SCAN run on Ti4CS [F222] finished: unit cell volume (Z = 4) = 365.0 Å³, volume per atom = 15.21 Å³
DFT (r2SCAN) run on Mn2Co [I4/mmm] finished: conventional cell volume (Z = 2) = 75.30 Å³
DFT (r2SCAN) run on Sr2Ni5Zn12 [R-3m] finished: volume of the conventional unit cell (hexagonal axes) = 868.7 Å³, number of formula units Z = 3
DFT (r2SCAN) run on Sc2Ni3Be [P6_3/mmc] finished: unit-cell volume (Z = 2) = 157.2 Å³
DFT (r2SCAN) run on Ca2(O2)Cl2 [C2/m] finished: unit cell volume (Z = 2) = 239.2 Å³
hybrid DFT (HSE06) run on AgGaBr4 [C2] finished: unit-cell volume (Z = 2) = 437.3 Å³
DFT (r2SCAN) run on cubic FeGe finished: unit-cell volume (Z = 4) = 105.4 Å³
r2SCAN+rVV10 run on PbZnTe2 [P3m1] finished: cell volume V = 128.2 Å³, number of atoms in the cell = 4